Zn2GeSe4 (I-4, #82) / HSE06 / total spin moment: 0.00 μB/formula unit
K2MgCdP2 (Ibam, #72) / r²SCAN+rVV10 / total magnetic moment: 0.00 μB per formula unit
9R-BaRuO3 (R-3m) / revPBE+D3 / net magnetic moment: 0.03 μB/formula unit
Ba2NI (R-3m, #166) / PBE / magnetic moment: 0.00 μB/formula unit
Sr4HfTi3O11 (Pm, #6) / r²SCAN+D3(BJ)-ATM (remark: another spin order may be lower) / magnetic moment per formula unit: 1.93 μB
HfFePt2 (P4/mmm, #123) / HSE06 / magnetic moment per formula unit: 2.60 μB
Li2MoO3(TeO3) (R3) / r²SCAN+rVV10 / magnetic moment: 0.00 μB/formula unit
L10 TiIr / PBE / net moment: 0.00 μB per formula unit
Mg2Al2MnS6 (C2/m, #12) / TASK (remark: another spin order may be lower) / total magnetic moment per formula unit: 5.00 μB
LaAg5In2 (Pm) / r2SCAN / total spin moment: 0.00 μB per formula unit
Sc3InB4 (P-6m2) / r2SCAN / total magnetic moment per formula unit: 0.00 μB
alpha-bismuth sesquioxide / r2SCAN / net moment: 0.00 μB/formula unit
MoOBr2 (C2/c) / r²SCAN+U+rVV10 / net moment: 2.0 μB/formula unit
BaCoP (P4/nmm, #129) / r²SCAN+rVV10 / magnetic moment per formula unit: 0.00 μB
YZr3Fe8 (R3m, #160) / r2SCAN / total magnetic moment: 14.10 μB/formula unit
rock-salt manganous oxide (Fm-3m, #225) / LDA (remark: not the ground state) / total magnetic moment per formula unit: 4.80 μB
Ti3WO8 (Immm, #71) / HSE06 (remark: another spin order may be lower) / magnetic moment: 2.00 μB/formula unit
Mo2P4O15 (P2_1, #4) / r²SCAN+U / net moment: 0.00 μB per formula unit
Cu2AsS6 (Pnnm, #58) / r²SCAN+rVV10 / magnetic moment per formula unit: 0.00 μB
PrNiB2 (Amm2, #38) / PBEsol / net moment: 0.00 μB/formula unit
LiPd2H2 (Immm, #71) / r2SCAN / magnetic moment: 0.00 μB/formula unit
Hf15RuSi16 (Cm, #8) / r2SCAN / net moment: 0.00 μB/formula unit
Dy2PCl2 (P-3m1, #164) / r2SCAN (remark: 4f moments left out) / total magnetic moment: 0.00 μB/formula unit
Tl2Sn2TaO5 (P1, #1) / r2SCAN / total magnetic moment per formula unit: 0.00 μB